First-principles data

amorphous B51Si32C17 at 1.956 g/cm³ | r2SCAN+rVV10 (remark: a learned potential made the glass) | Young modulus: 131 GPa | average coordination number Z: 4.37 | average bond distance: 1.915 Å | formation energy: 0.440 eV atom⁻¹ | mean normal stress (positive in compression): -5.8 GPa
a-Si0.72N0.06H0.22 (mass density 1.981 g cm⁻³) | r2SCAN+rVV10 (remark: a learned potential made the glass) | Young modulus: 70.166 GPa | average coordination number Z: 3.900 | average bond distance: 2.288 Å | formation energy: 0.120 eV atom⁻¹ | mean normal stress (positive in compression): -0.012 GPa
a-Si0.33C0.67 (mass density 2.594 g cm⁻³) | r2SCAN+rVV10 (remark: a learned potential made the glass) | Young modulus: 242.502 GPa | average bond distance: 1.786 Å | formation energy: 0.450 eV atom⁻¹ | mean normal stress (positive in compression): -1.573 GPa
a-Si0.67C0.33 (mass density 2.376 g cm⁻³) | r2SCAN+rVV10 (remark: a learned potential made the glass) | Young modulus: 153.703 GPa | average bond distance: 2.089 Å | formation energy: 0.293 eV atom⁻¹ | mean normal stress (positive in compression): -6.388 GPa
Mg2Rh5B3 (space group P4/mbm) | r2SCAN | Young modulus: 149 GPa | Poisson ratio: 0.39 | density: 8.49 g/cm³ | B: 227 GPa | bulk-to-shear modulus ratio: 4.23
a-C84Si9O7 (mass density 2.307 g cm⁻³) | r2SCAN+rVV10 (remark: a learned potential made the glass) | Young modulus: 234.895 GPa | average coordination number Z: 3.085 | average bond distance: 1.524 Å | formation energy: 0.224 eV atom⁻¹ | mean normal stress (positive in compression): -3.065 GPa